Simulation summary

When GaAlNAs (No. 160) is calculated with PET-MAD-S 1.6 (machine-learned potential), the unit cell volume (hexagonal axes) is 187.4 Å³, the number of atoms in the cell is 12 and the volume per atom is 15.62 Å³. When TaNb3O8 (No. 10) is calculated with SevenNet-l3i5 (machine-learned potential), the unit cell volume is 147.1 Å³, the number of formula units Z is 1 and the volume per atom is 12.26 Å³. When CsNO3 (cesium nitrate) (No. 59) is calculated with DFT-r2SCAN, the unit cell volume (10 atoms) is 175.5 Å³. We ran r²SCAN+rVV10 on Mg3ZnPo4 (No. 215) and found that its unit cell volume is 280.2 Å³ and its number of formula units Z is 1. We ran DFT-r2SCAN on Ba2TiRuO6 (No. 123) and found that its unit cell volume (10 atoms) is 127.2 Å³. We ran DFT-PBE on Sc4SiTe2 (No. 140) and found that its unit cell volume is 644.8 Å³ and its number of atoms in the cell is 28. We ran PET-OMat-S (machine-learned potential) on ScGeSbSe4 (No. 67) and found that its unit cell volume is 708.4 Å³ and its number of formula units Z is 4. When Cs7Ca2H11 (No. 139) is calculated with r²SCAN+rVV10, the unit cell volume (Z = 2) is 1016 Å³. When In2TeS4 (No. 87) is calculated with DFT-PBEsol, the unit cell volume (Z = 2) is 355.0 Å³. We ran r²SCAN+rVV10 on Rb4CePa3S12 (Im-3m) and found that its unit cell volume is 1166 Å³ and its number of atoms in the cell is 40. We ran MACE-MPA-0 (machine-learned potential) on Li2MnCl4 (Fmmm) and found that its unit cell volume (28 atoms) is 563.4 Å³. When L12 Fe3Ga (No. 221) is calculated with DFT-r2SCAN, the unit cell volume is 48.20 Å³ and the number of atoms in the cell is 4. When MgCd4SeS4 (No. 82) is calculated with PBEsol+D3(BJ), the unit cell volume is 491.9 Å³, the number of formula units Z is 2 and the volume per atom is 24.60 Å³. When AlCl3 (aluminum chloride) (No. 12) is calculated with HSE06+D3, the unit cell volume is 347.2 Å³ and the number of atoms in the cell is 16. We ran r²SCAN+D4 on rocksalt sodium hydride and found that its unit cell volume (Z = 4) is 109.3 Å³ and its volume per atom is 13.66 Å³. We ran DFT (LDA) on cubic CsPbBr3 (Pm-3m) and found that its unit cell volume is 193.9 Å³, its number of formula units Z is 1 and its volume per atom is 38.78 Å³. We ran DFT-r2SCAN on Sc4AsPSe2 (No. 10) and found that its unit cell volume is 160.5 Å³ and its number of atoms in the cell is 8. When La2PtGa (No. 11) is calculated with DFT-r2SCAN, the unit cell volume is 214.8 Å³ and the number of atoms in the cell is 8. When Sr6IrO (No. 162) is calculated with DFT-PBEsol, the unit cell volume (8 atoms) is 305.9 Å³. We ran DFT-r2SCAN on Li2Ga2S3Se (C2) and found that its unit cell volume is 332.3 Å³ and its number of atoms in the cell is 16. When Lu2IrHg (Fm-3m) is calculated with DFT-r2SCAN, the unit cell volume is 333.3 Å³, the number of formula units Z is 4 and the volume per atom is 20.83 Å³. When BaPbCr2O8 (I-4) is calculated with DFT-r2SCAN, the unit cell volume is 357.6 Å³ and the number of atoms in the cell is 24. When ZrPtS4 (No. 74) is calculated with DFT-PBE, the unit cell volume is 524.7 Å³ and the number of atoms in the cell is 24. We ran DFT-r2SCAN on Rb2Cu2ScS4 (No. 12) and found that its unit cell volume (18 atoms) is 395.5 Å³ and its volume per atom is 21.97 Å³.